{"formula": "IrCo6Ni5", "sg": "Cmmm", "xc": "DFT (PBEsol)", "density of states within about 0.4 eV of the Fermi level [states/eV per atom]": 1.226, "spin polarisation near the Fermi level [%]": -49.19, "largest spin moment on one atom [μB]": 1.703}
{"formula": "Ca3Pt2P3", "sg": "#63", "xc": "DFT (r2SCAN)", "permittivity at 633 nm (ε1)": 7.5, "permittivity at 633 nm (ε2)": 9.3}
{"formula": "LaPb3(110) deposited on LaCuOSe(100)", "xc": "r2SCAN+rVV10", "shortest distance across [Å]": 2.34, "interface dipole [eV]": 0.50}
{"formula": "BiGaHfO5", "sg": "#15", "xc": "DFT (r2SCAN)", "energy above hull [meV/atom]": 80, "cohesive energy [eV/atom]": 5.62, "density [g/cm³]": 8.21, "formation energy with spin-orbit coupling [eV/atom]": -2.343}
{"formula": "B2AsP", "sg": "#156", "case": "3/3 superlattice", "xc": "DFT (r2SCAN)", "volume [Å³ per atom]": 12.7}
{"formula": "Ba24Ir(BO3)8P7", "sg": "#164", "xc": "DFT (r2SCAN)", "net moment [μB per atom]": 0.00}
{"formula": "a-Al2O3-Y2O3-HfO2 (35.1 mol% Y2O3 and 19.8 mol% HfO2, balance Al2O3)", "xc": "r2SCAN with HSE06's shift", "remark": "a learned potential made the glass", "calculated Tauc gap [eV]": 5.815, "refractive index at 633 nm": 1.854}
{"formula": "Mn(H2PO4)2·2H2O", "sg": "P21/c", "case": "(11-1) surface, ending in H over half a plane of O, O, H, P, H, H2O, O, half a plane of O, H, H, O, O and O", "xc": "r2SCAN+U+rVV10", "moment within spheres of topmost atoms (Mn) [μB]": 4.21}
{"formula": "Cu3ZnTe4", "sg": "P-43m", "xc": "DFT (r2SCAN)", "electrons per atom (filled shells, Cu 3d)": 9.7, "band centre from the Fermi level (filled shells, Cu 3d) [eV]": -2.74, "electrons per atom (filled shells, Zn 3d)": 10, "band centre from the Fermi level (filled shells, Zn 3d) [eV]": -7.30, "electrons per atom (filled shells, Te 5s)": 1.9, "band centre from the Fermi level (filled shells, Te 5s) [eV]": -11.23}
{"formula": "Ag2CoF5", "sg": "Pbam", "xc": "r2SCAN+U+rVV10", "plasma frequency [eV]": 0.95, "rms Fermi velocity [×10⁵ m/s]": 0.79, "resistivity times mean free path [×10⁻¹⁶ Ω m²]": 49.4, "lowest plasma frequency [eV]": 0.42, "highest plasma frequency [eV]": 1.38, "resistivity times mean free path along best axis [×10⁻¹⁶ Ω m²]": 25.6}
{"formula": "Pb3Sn2SeTe4", "sg": "#107", "case": "ε_[100] = +1.2%, uniaxial", "xc": "PET-OMAD-S (machine-learned potential)", "remark": "without LO-TO splitting", "top optical phonon [cm⁻¹]": 114}
{"formula": "Mn2FeSnO6", "sg": "#1", "xc": "r2SCAN + SOC", "magnetic anisotropy constant [MJ/m³]": 0.64, "magnetic anisotropy energy [meV per magnetic atom]": 0.15, "magnetic anisotropy field [T]": 3.8, "magnetic hardness parameter": 2.14, "bound on the energy product [kJ/m³]": 35, "spin magnetisation [T]": 0.42}